Computed values

Q: What does r²SCAN+U give for Ni₅Sr₆O₁₅ (P321) (remark: the magnetic order is undecided)?
A: The magnetic moment is 2.00 μB/formula unit.

Task: estimate the DFT-r2SCAN result for γ2-Al₈Mn₅.
Answer: total spin moment per formula unit 0.00 μB

Task: estimate the DFT-PBE result for AlCoMoTi (F4̄3m) (remark: another spin order may be lower).
Answer: total spin moment 2.93 μB per formula unit

Task: estimate the DFT-HSE06 result for Co₂BaKO₄ (I4̄).
Answer: total spin moment 1.00 μB per formula unit

Task: estimate the r²SCANh result for defect chalcopyrite Ga₂CdS₄.
Answer: total spin moment 0.00 μB per formula unit

Task: estimate the r²SCAN+U result for CrLi₃F₆ (C2/m).
Answer: total spin moment 3.0 μB/formula unit

Q: What does optB86b-vdW+U+SOC give for TbCu2Al3 (P6/mmm) (remark: other calculations of this phase find no net moment)?
A: The magnetic moment per formula unit is 6.06 μB.

Task: estimate the DFT-PBEsol result for Co2Cu3 (Immm) (remark: another spin order may be lower).
Answer: magnetic moment per formula unit 2.89 μB

Q: What does DFT-r2SCAN give for V₂Nb₃Ge₃ (P6₃/mcm)?
A: The total magnetic moment per formula unit is 0.4 μB.

Task: estimate the r²SCAN+rVV10 result for Y3Si2Te2 (P-6m2) (remark: the magnetic order is undecided).
Answer: magnetic moment per formula unit 0.00 μB

Task: estimate the DFT-r2SCAN result for scheelite-type Mo₂YLiO₈ (I4̄).
Answer: magnetic moment per formula unit 0.00 μB

Task: estimate the DFT-r2SCAN result for Cu₃CoDy₄ (Pmm2) (remark: 4f moments left out; the magnetic order is undecided).
Answer: total magnetic moment per formula unit 0.00 μB

Q: What does DFT-r2SCAN give for C14 Laves phase Mn₂Th?
A: The magnetic moment is 0.15 μB per formula unit.

Task: estimate the r²SCANh result for Ti₄Sr₃RaO₁₂ (P4/mmm).
Answer: magnetic moment per formula unit 0.00 μB

Q: What does r²SCAN+rVV10 give for SnCdRbCsTe₄ (I222)?
A: The net moment per formula unit is 0.00 μB.

Q: What does DFT-r2SCAN give for Co₃BiNa₄O₈ (R3̄m) (remark: another spin order may be lower)?
A: The total spin moment is 10.00 μB per formula unit.

Task: estimate the DFT (LDA) result for Sc₄NiN₃ (P4mm).
Answer: total magnetic moment 0.00 μB/formula unit

Task: estimate the r²SCAN+rVV10 result for PuCl₅F (Imm2).
Answer: total spin moment 3.5 μB/formula unit

Task: estimate the r²SCAN+U result for V₂K₃Br₂F₅ (I4/mmm).
Answer: magnetic moment per formula unit 0.00 μB

Q: What does HSEsol give for 2-MnP₄ (P1̄)?
A: The total spin moment per formula unit is 0.00 μB.

Q: What does DFT-HSE06 give for Mg2VO3 (P-3m1)?
A: The net magnetic moment is 0.00 μB per formula unit.

Task: estimate the DFT-r2SCAN result for Ta2VB4C (P63/mmc) (remark: the magnetic order is undecided).
Answer: total spin moment per formula unit 0.00 μB

Q: What does DFT-r2SCAN give for NiCaSr (Cmcm) (remark: the magnetic order is undecided)?
A: The total spin moment per formula unit is 0.00 μB.

Q: What does r²SCAN+rVV10 give for TiMnCaN₃ (Pnma)?
A: The net magnetic moment is 0.00 μB/formula unit.